DFT results

tetragonal CuAg₄Au₅ (P4/mmm) | r2SCAN meta-GGA | partial DOS of Cu 3d states at E_F per eV and Cu atom 0.10 | partial DOS of Ag 4d states at E_F per eV and Ag atom 0.040 | partial DOS of Au 5d states at E_F per eV and Au atom 0.080